Simulation summary

DFT (r2SCAN) gives Cr2S2Cl (Pnma) an atomic volume of 19 Å^3/atom.

r²SCAN+rVV10 predicts that NaYbTeBr (P4/mmm) has an atomic volume of 29 Å^3/atom.